DFT results

SevenNet-l3i5 (machine-learned potential) predicts that Ruddlesden-Popper MnSr2O4 (+2.4% biaxial strain in the (100) plane, other dimensions held) (remark: not the ground state; without LO-TO splitting) has a top optical phonon of 461 cm-1.

PBEsol+D3 gives SnSi3As4S4 [P1] a calculated smallest direct gap of 1.148 eV.

r2SCAN+D3(BJ)-ATM gives a (10-11)-oriented aluminum diboride surface [P6/mmm, #191] (14.2 Å film) a surface energy of 1.7 J/m2.

PET-MAD-S 1.6 (machine-learned potential) predicts that ordered BaAs0.25P2.75 [P1, #1] has a bulk modulus of 39 GPa.

r2SCAN predicts that ordered Sr0.5Ca1.5Zn [P4mm, #99] has a mean Bader basin volume (Sr) of 26.7 Å³, a mean Bader basin volume (Ca) of 21.5 Å³ and a mean Bader basin volume (Zn) of 50.1 Å³.

HSE06 predicts that MnLi3NaN3 [R-3, #148] has a calculated band gap of 0.0 eV.

r2SCAN gives Sr2AgGa2 [C2/m] a states at the Fermi level per eV per atom of its element (Sr 4d) of 0.40, a states at the Fermi level per eV per atom of its element (Ag 4d) of 0.053, a states at the Fermi level per eV per atom of its element (Ga 4s) of 0.021 and a states at the Fermi level per eV per atom of its element (Ga 4p) of 0.61.

r2SCAN+rVV10 predicts that BaRbPTe4 [P2_1/m, #11] has a mean Bader basin volume (Rb) of 30.2 Å³, a mean Bader basin volume (Ba) of 29.1 Å³, a mean Bader basin volume (P) of 19.6 Å³ and a mean Bader basin volume (Te) of 47.4 Å³.

HSE06 gives holes in the valence band of samarium tantalate [P2/c, #13] a highest power factor over relaxation time (300 K) of 6.9 ×10¹⁰ W/(m K² s), a highest power factor over relaxation time (600 K) of 22 ×10¹⁰ W/(m K² s) and a highest power factor over relaxation time (900 K) of 35 ×10¹⁰ W/(m K² s).

r2SCAN predicts that Ta3C2P [P6_3/mmc, #194] has an electrons per atom (filled shells, Ta 5d) of 3.9, an electrons per atom (filled shells, C 2p) of 3.4, a band centre from the Fermi level (filled shells, C 2p) of -5.05 eV, an electrons per atom (filled shells, P 3p) of 3.6 and a band centre from the Fermi level (filled shells, P 3p) of -4.74 eV.

r2SCAN predicts that MgZrTi2C [P4/mmm] has a net moment of 0.0 μB/atom.

r2SCAN with HSE06 band edges gives a V_Pt center in pyrite platinum diphosphide (in the growth that favours it most) (remark: further charges may be stable) a formation energy with Fermi level at valence band top (charge -3) of 7.24 eV and a formation energy with Fermi level at valence band top (charge -4) of 8.60 eV.